First-principles data

At the r2SCAN+rVV10 with dielectric-dependent hybrid r2SCAN band edges level, the InGaSb$_2$(112) [zincblende (110)]/AgGaTe$_2$(110) heterojunction, lattice match 2 (remark: not checked against measurements) shows a valence band step from AgGaTe$_2$ to InGaSb$_2$ of 0.64 eV and a conduction band step from AgGaTe$_2$ to InGaSb$_2$ of -0.46 eV.
According to r2SCAN+rVV10 with HSE06 band edges, the LiNbO$_2$(0001)/MgAl$_2$O$_4$(111) heterojunction has a valence band step from MgAl$_2$O$_4$ to LiNbO$_2$ of 3.01 eV and a conduction band step from MgAl$_2$O$_4$ to LiNbO$_2$ of -1.90 eV.